{"compound": "InRhIrHf", "space_group": "I-4m2", "method": "r²SCAN", "cell volume (8 atoms) [Å³]": 134.0}
{"compound": "PtZr4Ge", "space_group": "I422", "method": "LDA", "cell volume (12 atoms) [Å³]": 228.9, "volume per atom [Å³]": 19.08}
{"compound": "AgBa3SbO6", "space_group": "R-3c", "method": "r²SCAN", "cell volume (hexagonal axes) [Å³]": 1111, "number of formula units Z": 6}
{"compound": "Li6CdCl8", "space_group": "Fm-3m", "method": "PET-MAD-S 1.6 (machine-learned potential)", "cell volume [Å³]": 1113, "number of formula units Z": 4}
{"compound": "Cu2B2Te3Se", "space_group": "C2", "method": "r²SCAN", "cell volume [Å³]": 326.6, "number of formula units Z": 2}
{"compound": "Al3Ni2Nb", "space_group": "P4/mmm", "method": "HSE", "cell volume (6 atoms) [Å³]": 79.82}
{"compound": "Al3Cu6MoTa2", "space_group": "Cmmm", "method": "GGA-PBEsol", "cell volume (24 atoms) [Å³]": 321.1}
{"compound": "mohite (SnCu2S3)", "method": "GGA-PBEsol", "cell volume [Å³]": 469.4, "number of formula units Z": 4, "volume per atom [Å³]": 19.56}
{"compound": "Ga2InN3", "space_group": "Imm2", "method": "AM05", "cell volume (12 atoms) [Å³]": 153.9, "volume per atom [Å³]": 12.83}
{"compound": "Pb2Pd", "space_group": "I4/mcm", "method": "r²SCAN", "cell volume [Å³]": 283.6, "number of formula units Z": 4}
{"compound": "GaCl", "space_group": "Fm-3m", "method": "r2SCAN+D4", "cell volume (8 atoms) [Å³]": 219.0}
{"compound": "Sb2Te3", "space_group": "R-3m", "method": "SevenNet-0+D3(BJ) (machine-learned potential)", "cell volume (hexagonal axes, Z = 3) [Å³]": 470.2, "volume per atom [Å³]": 31.35}